Simulation summary

When monoclinic RbNaIn2Br4 (space group P2/m) is calculated with DFT-r2SCAN, the ⟨dNN⟩ (Rb site, 6-fold coordination) is 3.327 Å.